{"formula": "ordered SrSe0.5S0.5", "sg": "No. 123", "case": "(1 0 0) slab, half a layer of SrSe termination above SrS, from the bulk band edges", "xc": "r²SCAN+rVV10", "E_vac − E_VBM [eV]": 5.05}
{"formula": "AlAsO4 (aluminium arsenate)", "sg": "No. 82", "case": "(1 1 2) slab, half a layer of O termination above 2 O and AlAs, from the bulk band edges", "xc": "HSE06", "E_vac − E_VBM [eV]": 10.91}
{"formula": "SrAgTeF", "sg": "P4/nmm", "case": "(101) surface, ending in Sr over AgF, from the bulk band edges", "xc": "HSE06", "E_vac − E_VBM [eV]": 3.67}
{"formula": "LaCuOSe (lanthanum copper oxyselenide)", "sg": "No. 129", "case": "(1 0 2) slab", "xc": "r²SCAN", "E_vac − E_VBM [eV]": 3.65}